{"compound": "Mg2CoH5", "space_group": "I4mm", "method": "r2SCAN + SOC", "spin-splitting energy ΔE (VB) [meV]": 0.00, "VB spin-splitting coefficient α [eV Å]": 0.11, "SOC-induced conduction-band spin splitting [meV]": 0.00}
{"compound": "La3SiN", "space_group": "P4/mbm", "method": "r2SCAN+rVV10", "formation energy from the elements [eV per atom]": -0.99}
{"compound": "SrRhGe3", "space_group": "I4mm", "method": "DFT-r2SCAN", "dNN(Rh–Ge) [angstrom]": 2.43, "dNN(Sr–Ge) [angstrom]": 3.28}
{"compound": "AgMg2InSe4", "space_group": "Cm", "system": "(001) surface, ending in Se over Mg, from the bulk band edges", "method": "r2SCAN+rVV10", "surface ionisation energy [eV]": 6.27}
{"compound": "Sr8Ni", "space_group": "Fm-3m", "method": "DFT-r2SCAN", "avg. Bader charge (Sr) [e]": 0.36, "avg. Bader charge (Ni) [e]": -2.89}
{"compound": "Na2LiTaS4", "space_group": "P-42m", "system": "-2% uniaxial strain along [100]", "method": "DFT-HSE06", "lowest optical-branch frequency at the BZ center (negative for an imaginary mode) [cm⁻¹]": 43.14}
{"compound": "La4PtIn3", "space_group": "Pmm2", "method": "r2SCAN+rVV10", "formation energy from the elements [eV per atom]": -0.72}
{"compound": "Sc5Si3", "space_group": "P63/mcm", "method": "DFT-r2SCAN", "ρ_calc [g/cc]": 3.27, "formation energy with respect to competing phases [meV/atom]": -89, "cohesive energy per atom [eV per atom]": 5.07, "electronic DOS g(EF) [per eV per atom]": 0.60, "measured": "density = 3.3 g/cm³ (Mn5Si3 type)"}
{"compound": "Cu3N", "space_group": "Pm-3m", "system": "Cu_{i} center", "method": "DD-RSH-CAM", "(0/+1) CTL above the VBM [eV]": 1.26, "(0/+1) CTL below the CBM [eV]": 0.02}
{"compound": "Ca2Al2Sn2O9", "space_group": "Pbcn", "method": "DFT-r2SCAN", "calculated band gap Eg [eV]": 3.78}
{"compound": "hexagonal BN(0001)/graphene interface", "method": "r2SCAN+rVV10", "remark": "an idealized interface; this method failed its lab check", "inverse interface capacitance 1/Ci (ions relaxed) [m²/F]": 5.7, "additional equivalent oxide thickness (EOT) including ionic relaxation [angstrom]": 2.0}
{"compound": "ErSiO", "space_group": "R-3m", "method": "r2SCAN, at 300 K with vibrations", "phonon-corrected volume V at 300 K from the r2SCAN meta-GGA [Å3/atom]": 16.81}
{"compound": "Zr3As", "space_group": "P42/n", "system": "(130) surface", "method": "DFT-r2SCAN", "electron work function [eV]": 3.47}
{"compound": "Cu2SiTe3", "space_group": "Cc", "system": "Al on Si's site, in the growth that favours it most", "method": "r2SCAN+rVV10 with HSE06 band edges", "ΔHf (EF = E_VBM + Eg/2) [eV]": -0.20}
{"compound": "1T-HfSe2", "method": "r2SCAN+rVV10", "mean linear CTE at 300 K [10⁻⁶/K]": 12.9, "fully quasi-harmonic thermal expansion coefficient at 300 K [10⁻⁶/K]": 14.4, "average Gruneisen parameter at 300 K": 0.69, "thermal pressure coefficient γV at 300 K [MPa/K]": 1.1, "relative volume increase due to zero-point motion [% of volume]": 0.31, "average atomic volume at 300 K [Å3/atom]": 25.53}
{"compound": "a-SnO2-In2O3-WO3 (molar ratio 53.7:22:24.4)", "method": "r2SCAN+rVV10", "remark": "a learned potential made the glass; this method failed its lab check; its conductivities tend to be low", "AF thermal conductivity at 100 K [W/mK]": 0.386, "AF thermal conductivity at 150 K [W/mK]": 0.504, "AF thermal conductivity at 200 K [W/mK]": 0.584, "AF thermal conductivity at 250 K [W/mK]": 0.640, "AF thermal conductivity at 400 K [W/mK]": 0.730, "AF thermal conductivity at 500 K [W/mK]": 0.758}
{"compound": "Ge2Sn4SiC", "space_group": "Amm2", "system": "+1.6% uniaxial strain along [100]", "method": "PET-MAD-S 1.6 (machine-learned potential)", "atomic volume [Å3/atom]": 25.2}
{"compound": "CoW3(PO4)6", "space_group": "R3", "method": "r2SCAN+U", "E_VBM − E_VBM(opposite spin) [eV]": 0.92, "spin splitting between the conduction band edges [eV]": 0.19}
{"compound": "La2MoO6", "space_group": "I41/acd", "system": "v_{La} center, in the growth that favours it most", "method": "r2SCAN with HSE06 band edges", "E_f(q = +3, EF = E_VBM) [eV]": 2.07, "E_f(q = +2, EF = E_VBM) [eV]": 2.56, "E_f(q = +1, EF = E_VBM) [eV]": 3.74, "E_f(q = 0, EF = E_VBM) [eV]": 5.16, "E_f(q = -2, EF = E_VBM) [eV]": 8.74, "E_f(q = -3, EF = E_VBM) [eV]": 10.38}
{"compound": "ScZr2Ti2", "space_group": "P4/mbm", "method": "DFT-r2SCAN", "electric field gradient Vzz at Sc [×10²¹ V/m²]": 2.63, "EFG asymmetry parameter η at the Sc site": 0.00, "Sc quadrupolar coupling magnitude [MHz]": 14.0, "Sc NQR frequency ν_NQR (highest line) [MHz]": 3.00, "electric field gradient Vzz at Zr [×10²¹ V/m²]": -4.52, "EFG asymmetry parameter η at the Zr site": 0.37}
{"compound": "LaSO", "space_group": "Cmce", "method": "PBEsol+D3(BJ)", "remark": "doubtful: it includes the strain energy of another functional's geometry", "formation energy from the elements [eV per atom]": -2.85}
{"compound": "Ag2HgSiO4", "space_group": "Fmm2", "method": "r2SCAN + SOC", "remark": "The undoped crystal's own electrons and holes change the coefficient by 10 μV/K or more up to 10²⁰ per cm³ at 300 K, up to 10²¹ at 600 K and up to 10²¹ at 900 K, and the second set's often at heavier doping and lower temperature too. Those values, of which some even have their sign reversed, hang on the gap, and on giving electrons and holes the same relaxation time. r2SCAN usually makes a gap too narrow. HSE06 gives these bands a gap of 1.09 eV", "σ/τ at zero doping and T = 300 K [×10¹⁸ per Ω m s]": 0.85, "σ/τ at zero doping and T = 600 K [×10¹⁸ per Ω m s]": 3.4, "σ/τ at zero doping and T = 900 K [×10¹⁸ per Ω m s]": 7.0}
{"compound": "wurtzite-derived CdGeN2", "method": "DFT-r2SCAN", "remark": "signs depend on the cell's orientation", "d15 coefficient [pC/N]": -7.1, "d24 coefficient [pC/N]": -5.0, "d31 coefficient [pC/N]": -1.9, "d32 coefficient [pC/N]": -3.1, "d33 coefficient [pC/N]": 4.5}
{"compound": "AgAlF5", "space_group": "Immm", "method": "r2SCAN shifted to the HSE06 gap", "static refractive index n(0)": 1.54, "clamped-ion dielectric permittivity ε(∞)": 2.38, "refractive index at 589 nm": 1.58, "double refraction at long wavelengths": 0.107, "Δn at 589 nm": 0.119, "Abbe number Vd": 12}